{"compound": "AlGaP2", "space_group": "P3m1, No. 156", "method": "SevenNet-l3i5 (machine-learned potential)", "volume of the conventional unit cell [Å³]": 166.8, "number of formula units Z": 2, "volume per atom [Å³]": 20.85}